DFT results

We ran r²SCAN on AuZnSb [F-43m] and found that its E_hull is 79 meV/atom, its cohesive energy is 2.56 eV/atom, its density of states at the Fermi level is 0.24 per eV per atom, its bare electronic specific heat coefficient γ is 1.71 mJ/(mol K²), its mass density is 9.80 g/cm³ and its ΔHf (incl. SOC) is -0.093 eV/atom.
When Co3Al3Si4 [No. 229] is calculated with r²SCAN, the S_vib(50 K) is 7 J/(mol K), the S_vib(100 K) is 43 J/(mol K), the S_vib(200 K) is 139 J/(mol K), the S_vib(298 K) is 218 J/(mol K), the S_vib(600 K) is 379 J/(mol K) and the S_vib(1000 K) is 503 J/(mol K).
When Eu2O2Br [No. 12] is calculated with r²SCAN, the E_hull is 39 meV/atom, the cohesive energy is 5.29 eV/atom, the density of states at the Fermi level is 1.44 per eV per atom, the bare electronic specific heat coefficient γ is 17.00 mJ/(mol K²) and the mass density is 6.66 g/cm³.
When La2TlGe2 [No. 127] is calculated with r²SCAN, the E_hull is 0.0 meV/atom, the cohesive energy is 4.36 eV/atom, the density of states at the Fermi level is 0.41 per eV per atom, the bare electronic specific heat coefficient γ is 4.90 mJ/(mol K²), the mass density is 7.67 g/cm³ and the ΔHf (incl. SOC) is -0.829 eV/atom.
We ran r²SCAN on Mo3AuN [Pm-3m] and found that its E_hull is 123 meV/atom, its cohesive energy is 5.12 eV/atom, its density of states at the Fermi level is 0.82 per eV per atom, its bare electronic specific heat coefficient γ is 9.70 mJ/(mol K²), its mass density is 11.93 g/cm³ and its ΔHf (incl. SOC) is -0.112 eV/atom.
When brannerite-type magnesium metavanadate (MgV2O6) [No. 12] is calculated with r²SCAN, the S_vib(50 K) is 7.2 J/(mol K), the S_vib(100 K) is 33.3 J/(mol K), the S_vib(200 K) is 98.1 J/(mol K), the S_vib(298 K) is 154.8 J/(mol K), the S_vib(600 K) is 283.5 J/(mol K) and the S_vib(1000 K) is 390.6 J/(mol K). As measured, it has a standard entropy of 160.7 J/(mol K) (298 K).
We ran PBEsol+DMFT on a (010) thin film of ReFeP (about 8 Å thick, with Ru for the outermost Fe) and found that its linear specific heat coefficient γ is 7.710 mJ/(mol K²).
When LuCrO4 [No. 98] is calculated with r2SCAN+U, the heat capacity at 50 K and constant volume is 19.2 J/(mol K), the heat capacity at 100 K and constant volume is 52.8 J/(mol K), the heat capacity at 200 K and constant volume is 92.4 J/(mol K), the heat capacity at 298 K and constant volume is 112.8 J/(mol K), the heat capacity at 600 K and constant volume is 136.8 J/(mol K) and the heat capacity at 1000 K and constant volume is 144.6 J/(mol K).
When K3SrCe2S6 [No. 12] is calculated with r2SCAN+rVV10, the E_hull is 0.0 meV/atom, the cohesive energy is 4.73 eV/atom, the density of states at the Fermi level is 0.90 per eV per atom, the bare electronic specific heat coefficient γ is 25.3 mJ/(mol K²) and the mass density is 3.38 g/cm³.
When Y2Pt [No. 62] is calculated with r²SCAN, the E_hull is 0.0 meV/atom, the cohesive energy is 5.64 eV/atom, the density of states at the Fermi level is 0.93 per eV per atom, the bare electronic specific heat coefficient γ is 6.57 mJ/(mol K²), the mass density is 8.20 g/cm³ and the ΔHf (incl. SOC) is -0.991 eV/atom.
When MoAu5 [No. 189] is calculated with PBEsol+DMFT, the linear specific heat coefficient γ is 24.828 mJ/(mol K²).
When Ti3IrPd2 [No. 123] is calculated with r²SCAN, the E_hull is 38 meV/atom, the cohesive energy is 5.57 eV/atom, the density of states at the Fermi level is 0.92 per eV per atom, the bare electronic specific heat coefficient γ is 13.02 mJ/(mol K²), the mass density is 9.92 g/cm³ and the ΔHf (incl. SOC) is -0.676 eV/atom.
When Tl3Cu2F7 [No. 139] is calculated with r²SCAN, the E_hull is 25 meV/atom, the cohesive energy is 3.57 eV/atom, the density of states at the Fermi level is 0.14 per eV per atom, the bare electronic specific heat coefficient γ is 4.1 mJ/(mol K²), the mass density is 7.75 g/cm³ and the ΔHf (incl. SOC) is -1.837 eV/atom.
When HfIrPtNi [No. 47] (on the lattice of TiIrPtNi) is calculated with PBEsol+DMFT, the linear specific heat coefficient γ is 11.220 mJ/(mol K²).
When Ba2AgAu6Si [R-3m] is calculated with r²SCAN, the E_hull is 57 meV/atom, the cohesive energy is 3.73 eV/atom, the density of states at the Fermi level is 0.40 per eV per atom, the bare electronic specific heat coefficient γ is 9.5 mJ/(mol K²), the mass density is 10.75 g/cm³ and the ΔHf (incl. SOC) is -0.512 eV/atom.
When MoAl [No. 227] is calculated with PBEsol+DMFT, the linear specific heat coefficient γ is 1.238 mJ/(mol K²).